| compound | symmetry | case | method | remark | result |
|---|---|---|---|---|---|
| C12H8FeN10 | C2/m | (100) surface, top layer H, then H, C, C, CH, N and C, from the bulk band edges | r2SCAN+rVV10 | - | surface electron affinity χ 1.79 eV |
| K2MgMo2O8·2H2O | P-1 | - | r²SCAN | - | ratio of bulk to shear moduli (K/G) 1.94; longitudinal speed of sound 4.56 km s⁻¹; shear-wave speed c_s 2.52 km s⁻¹; mean sound velocity v_m 2.81 km s⁻¹; Debye temperature (Θ_D) 354 K; glass limit of κ_lat 0.96 W m-1 K-1 |
| ordered CdTe0.25Se0.75 | Pmm2 | V(Cd), 1a site (0, 0, 0), most favorable growth conditions for the defect | r2SCAN+rVV10 with HSE06 band edges | further charges may be stable | formation energy at the VBM for charge state +2 1.70 eV; formation energy at the VBM for charge state 0 1.96 eV; formation energy at the VBM for charge state -1 2.28 eV; formation energy at the VBM for charge state -2 3.06 eV |
| FeCN2 | P63/mmc | - | r2SCAN+rVV10 | - | magnetic moment per atom 0.00 Bohr magnetons per atom |
| MgZrPt2Sb2 | I-42d | positive charge carriers (holes) | r2SCAN + spin-orbit coupling | The undoped crystal's own electrons and holes change the coefficient by 10 μV/K or more up to 10¹⁹ per cm³ at 600 K and up to 10¹⁹ at 900 K, and the second set's often at heavier doping and lower temperature too. Those values hang on the gap, and on giving electrons and holes the same relaxation time. HSE06 gives these bands a gap of 0.46 eV | Seebeck coefficient at 900 K and a carrier concentration of 1e+18 cm⁻³ 69 uV/K; Seebeck coefficient at 900 K and a carrier concentration of 1e+19 cm⁻³ 215 uV/K; Seebeck coefficient at 900 K and a carrier concentration of 1e+20 cm⁻³ 205 uV/K; Seebeck coefficient at 900 K and a carrier concentration of 1e+21 cm⁻³ 87 uV/K |
| Li3VSe4 | P-43m | - | r2SCAN+rVV10 | - | ΔE_hull 59 meV/atom; E_coh 3.64 eV per atom; D_calc 2.86 g cm⁻³ |
| cubic SrTl(111)/hexagonal AgCoO2(0001) junction | - | - | r2SCAN+rVV10 | - | minimum interfacial distance 2.39 Å; interfacial dipole shift -1.11 eV |
| Sr3Ir2O7 | P2/c | (100) surface | r²SCAN | - | anion-site hydrogen adsorption energy ΔE_ads 0.08 eV |
| C10H4Br4N2 | Cc | - | r2SCAN+rVV10 | - | ΔE_hull 294 meV/atom; E_coh 4.99 eV per atom; D_calc 2.63 g cm⁻³ |
| CoSn4 | I41/acd | - | r2SCAN+rVV10 | - | cell volume per atom 22.0 Å³ per atom |
| Th4SiPTe2 | P2/m | - | r2SCAN+rVV10 | - | 6d-projected local density of states at the Fermi level per eV per thorium atom 0.83; 5f-projected local density of states at the Fermi level per eV per thorium atom 0.36; 3p-projected local density of states at the Fermi level per eV per silicon atom 0.055; 3p-projected local density of states at the Fermi level per eV per phosphorus atom 0.035; 5s-projected local density of states at the Fermi level per eV per tellurium atom 0.004; 5p-projected local density of states at the Fermi level per eV per tellurium atom 0.061 |
| C22H14 | P21 | N(C), Wyckoff position 2a at (0.4, 0.46, 0.58), chemical potentials set by the host's decomposition phases | r2SCAN+rVV10 with HSE06 band edges | - | E_form (E_F at midgap) 1.40 eV |
| V4Rh | C2/m | (40-1) surface | r²SCAN | - | surface energy σ 2.78 J m-2 |
| Tl2TeF | C2/m | - | HSE06 | - | calculated lowest direct bandgap 1.86 eV; bandgap calculated with spin–orbit coupling (SOC) 1.33 eV; calculated lowest direct bandgap including spin-orbit interaction 1.58 eV |
| Ge6SnSe8 | R-3 | - | HSE06 | - | calculated direct gap E_g,dir 0.952 eV |
| B2 TiBe | - | positive charge carriers (holes) | HSE06 + spin-orbit coupling | - | Seebeck coefficient at 300 K and a carrier concentration of 1e+18 cm⁻³ 25 uV/K; Seebeck coefficient at 300 K and a carrier concentration of 1e+19 cm⁻³ 25 uV/K; Seebeck coefficient at 300 K and a carrier concentration of 1e+20 cm⁻³ 24 uV/K; Seebeck coefficient at 300 K and a carrier concentration of 1e+21 cm⁻³ 18 uV/K |
| AgInSbSe4 | Imma | - | r2SCAN+rVV10 | - | imaginary dielectric function ε_2 (interband only) at 0.5 eV 0.66; imaginary dielectric function ε_2 (interband only) at 0.75 eV 2.3; imaginary dielectric function ε_2 (interband only) at 1 eV 2.1; imaginary dielectric function ε_2 (interband only) at 1.25 eV 1.6; imaginary dielectric function ε_2 (interband only) at 1.5 eV 2.4; imaginary dielectric function ε_2 (interband only) at 2 eV 3.5 |
| Ca3SiO | Imma | (011) surface, ending in half a plane of O over 2 Ca | r²SCAN | - | mean tensile surface stress (τ_11 + τ_22)/2 -0.6 N/m |
| gamma-Cu3SbS3 | - | - | HSE06 + spin-orbit coupling | - | intrinsic thermopower at 900 K -407 uV/K |
| GaSiTe3 | P-31m | for T = 300 K | r2SCAN+rVV10 | - | median velocity of phonons carrying heat along the worst-conducting direction 1.5 km s⁻¹; median phonon lifetime (heat-carrying modes, minimum-κ direction) 60 ps |
| Hf(TeO3)2 | P21 | - | r2SCAN+rVV10 | - | D_calc 6.38 g cm⁻³; energy above the convex hull of competing phases 30 meV/atom; E_coh 5.22 eV per atom |
| Co3Ni | I4/mmm | - | LDA | - | magnetic moment per atom 1.35 Bohr magnetons per atom |
| Cu2ZrGeO6 | P1 | - | r²SCAN | - | formation energy from the elements -1.84 eV per atom |
| Ba2SnSe3F2 | Pnma | - | r2SCAN+rVV10 | - | slope of E_g versus pressure 16.4 meV/GPa; calculated band gap volume deformation potential -0.71 eV; calculated logarithmic volume derivative of the minimum direct bandgap -0.71 eV; K 43.2 GPa |
| Pd2Ge | P4/nmm | - | r²SCAN | - | unscreened Drude plasma frequency ħω_p 3.27 eV; lowest bare plasma energy over all polarisations 2.82 eV; lowest plasmon energy 16.29 eV; plasmonic figure of merit −ε′/ε″ at 633 nm 0.41; solar-weighted absorptance of an optically thick sample 41 %; visible light transmittance of a 10 nm film 27 % |
| tetragonal spinel CoMn2O4 | - | - | HSE06 | - | calculated lowest direct bandgap 2.36 eV |
| CaHfSiO5 | C2/c | - | SCAN0 | - | calculated direct gap E_g,dir 7.791 eV |
| NaHgBrF2 | P21/m | - | r2SCAN+rVV10 | - | magnitude of C_Q(Br) 289 MHz; highest zero-field quadrupole resonance frequency of the Br nuclei 145 MHz |
| Hf2CuGe | P21/m | - | PBEsol | - | cell volume per atom 17.3 Å³ per atom |
| NaLi3SiO4 | I41/a | F(O), site (0.05, 0.42, 0.7), multiplicity 16, Wyckoff letter f | r2SCAN with HSE06 band edges | - | ZPL (h⁺ capture at q = -1) 4.87 eV; relaxation energy for hole capture in charge state -1 1.75 eV; ⟨ħω⟩ (h⁺ capture, initial q = -1) 72 meV; Huang–Rhys factor S (lower bound, hole capture, q = -1) 24.3; classical hole capture barrier from the configuration coordinate diagram (initial charge -1) 1.39 eV; E_em (radiative h⁺ capture, initial charge -1) 3.12 eV |
| LaPdAuZn | R3m | - | r²SCAN | - | formation energy from the elements -0.74 eV per atom |
| Ni(UO2)2(PO4)2·12H2O | P-1 | - | r2SCAN+U+rVV10 shifted to the HSE06 gap | - | principal refractive index at 589 nm (18° from b) 1.57; refractive index at 589 nm for light polarized at 17° to a 1.58; refractive index at 589 nm nearly normal to the ab plane 1.66 |